First-principles data

[r²SCAN] sodium zinc orthosilicate (Pna2_1): Vzz at the Zn nucleus = -1.52 ×10²¹ V/m², zinc electric field gradient (EFG) asymmetry parameter = 0.63, modulus of the zinc nuclear quadrupole coupling e²Qq/h = 4.47 MHz, max. NQR freq. (Zn) = 1.26 MHz, Vzz at the Si nucleus = -0.43 ×10²¹ V/m², silicon electric field gradient (EFG) asymmetry parameter = 0.59